Simulation summary

At the DFT-r2SCAN level, ordered BaHf₀.₁₂₅Ti₀.₈₇₅O₃ [I4mm, No. 107] shows a formation energy of -3.43 eV/atom. According to r²SCAN+D3(BJ), 2H-SnS2 [P-3m1] has a formation energy of -0.58 eV/atom. As measured, it has a formation enthalpy of -36.7 kcal/mol, or -0.53 eV/atom (berndtite).